First-principles data

Crystal  Space group  Theory  Result
orthorhombic Mo4P3  Pnma, orthorhombic  r2SCAN  ε2^inter(3 eV) 18; ε2^inter(5 eV) 12
tetragonal Ti5Rh4Ga  P4/mmm, tetragonal  r2SCAN  ε2^inter(3 eV) 17; ε2^inter(5 eV) 11
Sc4SeS3  Pm-3m  r2SCAN  ε2^inter(0.5 eV) 4.8; ε2^inter(0.75 eV) 2.1; ε2^inter(1 eV) 1.7; ε2^inter(1.25 eV) 1.5; ε2^inter(1.5 eV) 1.5; ε2^inter(2 eV) 1.8
orthorhombic Ba2SrGa2Sn2  Immm, orthorhombic  r2SCAN  ε2^inter(3 eV) 12; ε2^inter(5 eV) 5.4
Sc6Rh2Ag  Immm  r2SCAN  ε2^inter(3 eV) 10; ε2^inter(5 eV) 7.4
monoclinic La4AuO7  C2/m, monoclinic  r2SCAN  ε2^inter(0.5 eV) 0.00; ε2^inter(0.75 eV) 0.00; ε2^inter(1 eV) 0.00; ε2^inter(1.25 eV) 0.00; ε2^inter(1.5 eV) 0.00; ε2^inter(2 eV) 0.03
rhombohedral Y8Si3Te3Se  R-3m, rhombohedral  r2SCAN+rVV10  ε2^inter(3 eV) 7.5; ε2^inter(5 eV) 8.1
β-USi2  P6/mmm, hexagonal  r2SCAN  ε2^inter(3 eV) 15; ε2^inter(5 eV) 14
tetragonal Sr2MgIr3Sb4  P-4m2, tetragonal  r2SCAN  ε2^inter(0.5 eV) 47; ε2^inter(0.75 eV) 33; ε2^inter(1 eV) 27; ε2^inter(1.25 eV) 17; ε2^inter(1.5 eV) 12; ε2^inter(2 eV) 7.7
tetragonal MgZrSb  I4/mmm, tetragonal  r2SCAN  ε2^inter(0.5 eV) 17; ε2^inter(0.75 eV) 4.5; ε2^inter(1 eV) 2.9; ε2^inter(1.25 eV) 5.4; ε2^inter(1.5 eV) 8.9; ε2^inter(2 eV) 6.3
hexagonal MgRhZn6  P6/mmm, hexagonal  r2SCAN  ε2^inter(0.5 eV) 22; ε2^inter(0.75 eV) 38; ε2^inter(1 eV) 44; ε2^inter(1.25 eV) 39; ε2^inter(1.5 eV) 41; ε2^inter(2 eV) 29
CaCuZn11  C2/m  r2SCAN  ε2^inter(0.5 eV) 122; ε2^inter(0.75 eV) 70; ε2^inter(1 eV) 47; ε2^inter(1.25 eV) 30; ε2^inter(1.5 eV) 28; ε2^inter(2 eV) 26